First-principles data

Task: estimate the PBEsol+D3(BJ) result for CaHOBr in P63mc, hexagonal (constrained to the SrHOBr lattice).
Answer: mean electronic relative permittivity 3.061, long-wavelength refractive index (mean over directions) 1.750 and birefringence (extraordinary less ordinary index) -0.019